Calculated properties

Within AMSET without the carriers' screening of phonons (r2SCAN's bands fitted to HSE06's, with spin-orbit coupling), Pd3SnO8 (P21/c) (temperature: 900, bands: hse06, carriers: electrons, doping: 19) is found to have an intrinsic electron–polar-phonon scattering rate at 900 K of 124.5 per ps and an AMSET thermopower at n = 10¹⁹ cm⁻³ and T = 900 K of -615 μV/K.